compound	symmetry	method	remark	result
ErPdBi	F-43m	revPBE+D3	-	volume of the conventional unit cell (12 atoms) 283.9 Å³
Ti$_{4}$CN	I$\bar{4}$m2	GGA-PBEsol	-	volume of the conventional unit cell (12 atoms) 152.3 Å³
Ba$_{3}$IrO$_{6}$	C2/m	r²SCAN	-	volume of the conventional unit cell (20 atoms) 336.4 Å³; volume per atom 16.82 Å³
ScN	P6$_{3}$/mmc	r²SCAN	-	volume of the conventional unit cell (Z = 2) 54.00 Å³
MnGa$_{2}$S$_{2}$Se$_{2}$	P1	GGA-PBEsol	-	volume of the conventional unit cell (Z = 1) 157.9 Å³
CaSn2	P21/m	GGA-PBEsol	-	volume of the conventional unit cell 159.4 Å³; number of atoms in the cell 6
cubic SrTiO$_{3}$	Pm$\bar{3}$m	r²SCAN	-	volume of the conventional unit cell 59.60 Å³; number of atoms in the cell 5
Sr$_{4}$In$_{2}$N	I4$_{1}$/amd	r2SCAN+rVV10	-	volume of the conventional unit cell 828.2 Å³; number of atoms in the cell 28
NaLaOSe	R3m	MACE-MPA-0 (machine-learned potential)	-	volume of the conventional unit cell (hexagonal axes, 12 atoms) 265.7 Å³; volume per atom 22.14 Å³
Cu3HgTe4	P-43m	GGA-PBEsol	-	volume of the conventional unit cell 185.7 Å³; number of atoms in the cell 8
Cu$_{3}$VTe$_{2}$Se$_{2}$	Cmm2	r²SCAN	-	volume of the conventional unit cell (16 atoms) 379.5 Å³; volume per atom 23.72 Å³
CrMnAsF	P2/m	r2SCAN+rVV10	-	volume of the conventional unit cell (Z = 8) 470.7 Å³
Cu$_{5}$Au$_{4}$Al	P$\bar{1}$	r²SCAN	-	volume of the conventional unit cell 142.3 Å³; number of formula units Z 1; volume per atom 14.23 Å³
RaPb(BO$_{3}$)$_{2}$	R$\bar{3}$	r²SCAN	-	volume of the conventional unit cell (hexagonal axes, Z = 3) 427.2 Å³
Y$_{3}$NbO$_{7}$	Pnma	r2SCAN+D3(BJ)-ATM	-	volume of the conventional unit cell (44 atoms) 577.9 Å³
Hf$_{2}$TiC$_{3}$	I4/mmm	PET-OMat-S (machine-learned potential)	-	volume of the conventional unit cell (12 atoms) 142.1 Å³; volume per atom 11.84 Å³
LaTeO	Cmce	GGA-PBE	-	volume of the conventional unit cell 573.4 Å³; number of formula units Z 8; volume per atom 23.89 Å³
MgZnCd$_{2}$S$_{2}$Se$_{2}$	Pm	r²SCAN	-	volume of the conventional unit cell (8 atoms) 198.4 Å³
NbBr4	C2/m	optB86b-vdW	-	volume of the conventional unit cell 573.4 Å³; number of atoms in the cell 20; volume per atom 28.67 Å³
MgGa$_{2}$Ge	P4/mmm	r²SCAN	doubtful: it relaxed to a cell whose proportions differ from the given one's by over 8%	volume of the conventional unit cell 72.43 Å³; number of atoms in the cell 4
Bi$_{2}$MoO$_{6}$	C2/m	r²SCAN	-	volume of the conventional unit cell 495.2 Å³; number of atoms in the cell 36
CaVI$_{4}$	P2/m	rev-vdW-DF2	-	volume of the conventional unit cell (Z = 1) 212.1 Å³
Mo$_{2}$SSe$_{3}$	Pmn2$_{1}$	r2SCAN+rVV10+SOC	-	volume of the conventional unit cell 240.2 Å³; number of formula units Z 2
TaW4C5	P-6m2	SevenNet-l3i5 (machine-learned potential)	-	volume of the conventional unit cell (10 atoms) 106.8 Å³
B$_{7}$P$_{2}$N$_{3}$Sb$_{2}$	R3m	HSE	-	volume of the conventional unit cell (hexagonal axes, Z = 3) 453.2 Å³
KTe	Cmcm	r2SCAN+rVV10	-	volume of the conventional unit cell (24 atoms) 991.2 Å³; volume per atom 41.30 Å³
rock-salt BaSe	-	GGA-PBEsol	-	volume of the conventional unit cell (8 atoms) 281.1 Å³
Sc$_{2}$Ga$_{2}$AlN$_{5}$	R3m	GGA-PBEsol	-	volume of the conventional unit cell (hexagonal axes) 297.6 Å³; number of formula units Z 3; volume per atom 9.919 Å³
Li$_{4}$V$_{5}$O$_{10}$	P1	r2SCAN+U	-	volume of the conventional unit cell 178.4 Å³; number of atoms in the cell 19
Ir1 Li1 Se2	No. 166	HSE	-	volume of the conventional unit cell (hexagonal axes) 222.3 Å³; number of atoms in the cell 12
Sc$_{2}$TlInSe$_{4}$	P2/m	PET-MAD-S 1.6 (machine-learned potential)	-	volume of the conventional unit cell 207.1 Å³; number of atoms in the cell 8
Si$_{3}$CO$_{8}$	P1	GGA-PBEsol	-	volume of the conventional unit cell 169.4 Å³; number of formula units Z 1